Formula & Symmetry & Functional & Result \\
\hline
Au$_{3}$TaSe$_{4}$ & P$\bar{4}$3m & PBEsol & cell volume 217.2 Å³; number of atoms in the cell 8; volume per atom 27.15 Å³ \\
Co$_{3}$Cu$_{2}$In & C2/m & PBEsol & unit-cell volume (Z = 2) 147.7 Å³ \\
Ba$_{4}$SrAu$_{2}$O$_{8}$ & I4/mmm & r2SCAN & unit-cell volume 511.2 Å³; number of atoms in the cell 30 \\
cubic BAs & F-43m & PBE+D3 & conventional cell volume (8 atoms) 109.9 Å³; volume per atom 13.73 Å³ \\
Fe$_{2}$OF$_{4}$ & Amm2 & r2SCAN+U & volume of the conventional unit cell (14 atoms) 187.2 Å³ \\
InGeS3 & P-31m & LDA & unit cell volume 220.8 Å³; number of formula units Z 2 \\
BaFe$_{2}$As$_{2}$ (barium iron arsenide) & I4/mmm & r2SCAN & unit-cell volume 215.2 Å³; number of formula units Z 2 \\
K2Se6Sm2U & C2/m & r2SCAN+rVV10 & conventional cell volume (Z = 2) 704.0 Å³ \\
MAX-phase Nb$_{2}$CGa & - & PBEsol & volume of the unit cell 113.4 Å³; number of formula units Z 2 \\
SrP$_{2}$ & P2$_{1}$/m & r2SCAN+rVV10 & conventional cell volume 153.7 Å³; number of formula units Z 2; volume per atom 25.62 Å³ \\
RbLiIrF$_{6}$ & P312 & PBEsol & conventional cell volume 148.9 Å³; number of atoms in the cell 9 \\
GdV2B6 & P6/mmm & PBE & conventional cell volume 82.08 Å³; number of atoms in the cell 9 \\
AgMnSe$_{2}$ & Pm & r2SCAN & unit cell volume 176.1 Å³; number of atoms in the cell 8; volume per atom 22.01 Å³ \\
KCdWTe$_{2}$Cl$_{3}$ & R3 & r2SCAN+rVV10 & conventional cell volume (hexagonal axes) 2633 Å³; number of formula units Z 12 \\
TlIn$_{4}$ & I4/m & r2SCAN+rVV10 & unit-cell volume 263.6 Å³; number of formula units Z 2; volume per atom 26.36 Å³ \\
1T-stannic selenide & P$\bar{3}$m1 & PBE+D3 & unit cell volume 79.64 Å³; number of formula units Z 1 \\